{"compound": "Ga₄Pt₅Sr₂", "space_group": "Fmmm", "method": "DFT (r2SCAN)", "optical dielectric constant (real part, 633 nm)": -7.4, "imaginary part of the dielectric function at 633 nm": 12}
{"compound": "Zn₂Rh₃Mg", "space_group": "P4/mmm", "method": "DFT (r2SCAN)", "optical dielectric constant (real part, 633 nm)": -2.1, "imaginary part of the dielectric function at 633 nm": 10}
{"compound": "BiCaO₃", "space_group": "R3̄", "method": "DFT (r2SCAN)", "optical dielectric constant (real part, 633 nm)": 5.0, "imaginary part of the dielectric function at 633 nm": 0.01}
{"compound": "Mn₂NbHf", "space_group": "I4/mmm", "method": "DFT (r2SCAN)", "optical dielectric constant (real part, 633 nm)": 8.5, "imaginary part of the dielectric function at 633 nm": 38}
{"compound": "Sr2Pt4AgAs3", "space_group": "P-4m2", "method": "DFT (r2SCAN)", "optical dielectric constant (real part, 633 nm)": 2.2, "imaginary part of the dielectric function at 633 nm": 15}
{"compound": "ZnAuY", "space_group": "Pnma", "method": "DFT (r2SCAN)", "optical dielectric constant (real part, 633 nm)": -8.7, "imaginary part of the dielectric function at 633 nm": 12}
{"compound": "Ga₂Au₃Rb", "space_group": "Pnma", "method": "DFT (r2SCAN)", "optical dielectric constant (real part, 633 nm)": -2.9, "imaginary part of the dielectric function at 633 nm": 18}
{"compound": "Zn₄PtPd₅", "space_group": "P4/mmm", "method": "DFT (r2SCAN)", "optical dielectric constant (real part, 633 nm)": -8.1, "imaginary part of the dielectric function at 633 nm": 14}